Q: What does r²SCAN+rVV10 give for the LaNi<sub>2</sub>(110)/rhombohedral BaTiO<sub>3</sub>(11-20) interface (remark: this method failed a lab check: work of separation)?
A: The work of separation is 1.62 J/m².

Task: estimate the r²SCAN+rVV10 result for the TiN(100)/RuAl(110) interface, fit 3.
Answer: work of separation 2.71 J/m², smallest cross-interface atomic separation 2.06 Å and CPD -1.98 eV

Q: What does r²SCAN+rVV10 give for the Ba<sub>2</sub>ZrS<sub>4</sub>(001)/CaO<sub>2</sub>(001) interface?
A: The work of separation is 0.55 J/m², the smallest cross-interface atomic separation is 2.66 Å and the interface dipole potential is -0.23 eV.

Q: What does r²SCAN+rVV10 give for Pnma SrCaSi(100) on F-43m InAs(110)?
A: The work of separation is 1.25 J/m², the smallest cross-interface atomic separation is 2.39 Å and the interface dipole potential is -2.54 eV.

Q: What does r²SCAN+rVV10 give for the KH(110)/CuGaSe<sub>2</sub>(110) interface?
A: The work of separation is 1.12 J/m², the smallest cross-interface atomic separation is 1.61 Å and the interface dipole potential is -3.62 eV.

Q: What does r²SCAN+rVV10 give for Pm-3n Nb3Au(100) on I4/mcm Hf2Ge(101)?
A: The work of separation is 4.05 J/m², the smallest cross-interface atomic separation is 2.60 Å and the CPD is 0.34 eV.

Task: estimate the r²SCAN+rVV10 result for the Ru<sub>7</sub>B<sub>3</sub>(0001)/CdF<sub>2</sub>(111) interface (remark: this method failed a lab check: work of separation).
Answer: work of separation 1.31 J/m²

Task: estimate the r²SCAN+rVV10 result for the Ge<sub>2</sub>Sb<sub>2</sub>Te<sub>5</sub>(0001)/LaOF(101) interface.
Answer: work of separation 0.377 J/m², smallest cross-interface atomic separation 3.43 Å and interface dipole potential 0.112 eV

Task: estimate the r²SCAN+rVV10 result for the PbS(111)/rhombohedral MoS<sub>2</sub>(0001) interface.
Answer: work of separation 0.259 J/m², smallest cross-interface atomic separation 3.27 Å and interface dipole potential -0.591 eV

Task: estimate the r²SCAN+rVV10 result for the Zr(0001)/Nd<sub>2</sub>O<sub>2</sub>S(0001) interface (remark: this method failed a lab check: work of separation).
Answer: work of separation 1.83 J/m²

Task: estimate the r²SCAN+rVV10 result for the SrSn(111)/YSe(100) interface.
Answer: work of separation 0.94 J/m², smallest cross-interface atomic separation 3.05 Å and CPD 0.70 eV

Q: What does r²SCAN+rVV10 give for Fm-3m LiCl(100) on Pmc21 ScAlN2(010) [wurtzite (10-10)]?
A: The work of separation is 0.94 J/m², the smallest cross-interface atomic separation is 2.02 Å and the interface dipole potential is 0.36 eV.

Q: What does r²SCAN+rVV10 give for the MgF<sub>2</sub>(100)/ScN(100) interface?
A: The work of separation is 0.689 J/m², the smallest cross-interface atomic separation is 2.16 Å and the interface dipole potential is 1.07 eV.

Q: What does r²SCAN+rVV10 give for C2/c LaNbO4(010) on P42/mnm TiO2(100)?
A: The work of separation is 0.614 J/m², the smallest cross-interface atomic separation is 1.95 Å and the interface dipole potential is -0.822 eV.

Q: What does r²SCAN+rVV10 give for the AuSn(0001)/AgGaTe<sub>2</sub>(101) interface (remark: this method failed a lab check: work of separation)?
A: The work of separation is 0.758 J/m².

Q: What does r²SCAN+rVV10 give for Fm-3m Rh(111) on C2/m TaSb2(10-1)?
A: The work of separation is 2.57 J/m², the smallest cross-interface atomic separation is 2.45 Å and the CPD is 0.323 eV.

Q: What does r²SCAN+rVV10 give for P-6m2 WN(10-10) on Pm-3m HfRu(100)?
A: The work of separation is 4.29 J/m², the smallest cross-interface atomic separation is 2.09 Å and the CPD is 0.650 eV.

Task: estimate the r²SCAN+rVV10 result for Fe(110) on TiO2(101) (anatase structure) (remark: this method failed a lab check: a work of adhesion's change between two substrates).
Answer: work of separation 1.70 J/m², work of adhesion W<sub>ad</sub> (at most 2γ_metal) 1.70 J/m² and wetting angle 114 deg

Task: estimate the r²SCAN+rVV10 result for the BaSiN<sub>2</sub>(010)/MgTiO<sub>3</sub>(01-12) interface.
Answer: work of separation 0.649 J/m², smallest cross-interface atomic separation 2.22 Å and interface dipole potential -1.90 eV

Task: estimate the r²SCAN+rVV10 result for Pm-3m YMg(100) on Pm-3m LuPd(100).
Answer: work of separation 2.92 J/m², smallest cross-interface atomic separation 2.70 Å and CPD -1.51 eV

Q: What does r²SCAN+rVV10 give for the BaF<sub>2</sub>(111)/BaSe<sub>3</sub>(101) interface, fit 2?
A: The work of separation is 0.387 J/m², the smallest cross-interface atomic separation is 2.55 Å and the interface dipole potential is -0.134 eV.

Q: What does r²SCAN+rVV10 give for the TiAlN<sub>2</sub>(001) [rock salt (100)]/AgScO<sub>2</sub>(01-12) interface (remark: this method failed a lab check: work of separation)?
A: The work of separation is 1.71 J/m².

Task: estimate the r²SCAN+rVV10 result for the TmMg(100)/HgIn(01-12) interface.
Answer: work of separation 2.54 J/m², smallest cross-interface atomic separation 2.99 Å and CPD -0.820 eV

Task: estimate the r²SCAN+rVV10 result for P-6m2 MoC(10-10) on I4/mmm RbAgO(110) (remark: this method failed a lab check: work of separation).
Answer: work of separation 0.737 J/m²